First-principles data

zinc-blende cadmium sulphide, under 4 GPa pressure by HSE -> calculated band gap E_g 2.0 eV; vs experimental value: CdS (sphalerite, F-43m) at ambient pressure: band gap = 2.42 eV (298 K)
AlWO4 (aluminum tungsten oxide) (C2/m) by HSE -> calculated smallest direct band-gap energy E_g,dir 2.39 eV, bandgap calculated with spin–orbit coupling (SOC) 2.32 eV, calculated density 7.73 g/cm3, signed distance to the hull of all other phases (positive above) -12 meV atom⁻¹; vs experimental value: density = 7.69 g/cm³ (single crystal)
In2PSb (R3m), (11-20) surface plane, film thickness 4.4 Å by GGA-PBE -> surface ionization potential 5.1 eV
hcp magnesium by GGA-PBEsol -> Debye temperature derived from elastic moduli 387.0 K; vs experimental value: Debye temperature = 406 K (calorimetric, low-temperature limit, low-temperature calorimetry)
Lu (P63/mmc), at 4 GPa by GGA-PBEsol -> electrical resistivity at 300 K 37 μΩ-cm; vs experimental value: Lu (hexagonal, P63/mmc) at ambient pressure: resistivity = 58.2 μΩ cm (290 to 300 K)
TmNiAl2 intermetallic (Cmcm) by GGA-PBE (remark: 4f levels left out) -> calculated band gap E_g 0.0 eV
LiMnRuCl6 (lithium manganese ruthenium chloride) (C2) by r²SCAN+U+rVV10 -> calculated density 3.24 g/cm3, signed distance to the hull of all other phases (positive above) 2 meV atom⁻¹
ScMgGe (scandium magnesium germanide) (P63/mmc) by GGA-PBE -> average DOS within approximately ±0.2 eV of the Fermi level 0.471 states/eV per atom